Computed values

[r2SCAN+D4] monoclinic CDP (space group P21/m): unit cell volume (16 atoms) = 227.7 Å³, volume per atom = 14.23 Å³
[SCAN+rVV10] BaMgTe2 (space group P4/mmm): unit cell volume (4 atoms) = 145.2 Å³